Calculated properties

## BeZnO₂ [#33]
HSE06, on the structure from r²SCAN results
ion-clamped dielectric constant from the HSE06 hybrid functional: 3.37